- LaBi in P4/mmm, on the lattice of LaSb: SCAN (remark: doubtful) mean Fermi velocity 4.038 10⁵ m/s
- RuCuGa2 in P4/mmm: DFT-PBEsol (remark: doubtful) mean Fermi velocity 5.474 10⁵ m/s
- TiGe in Cmcm: r2SCAN+SOC (remark: doubtful) mean Fermi velocity 2.773 10⁵ m/s
- Zn3Al in Cmmm: DFT (r2SCAN) mean Fermi velocity 14.11 10⁵ m/s, Drude plasma energy (mean over directions) 10.88 eV, resistivity times mean free path, ρλ (mean over directions) 6.529 10⁻¹⁶ Ω m²